First-principles data

Crystal & Symmetry & Theory & Result \\
\hline
CsCa2Cl5 & Immm & r2SCAN+rVV10 & unit cell volume (Z = 2) 438.2 Å³ \\
orthorhombic SrHgSiSe4 & Ama2 & r2SCAN+rVV10 & cell volume V (Z = 4) 763.0 Å³ \\
Pd3Pb2Se2 & R-3m & DFT (PBEsol) & volume of the unit cell (hexagonal axes) 439.1 Å³; number of formula units Z 3 \\
HfSiC$_{2}$ & R3m & DFT (r2SCAN) & cell volume V (hexagonal axes) 157.3 Å³; number of atoms in the cell 12 \\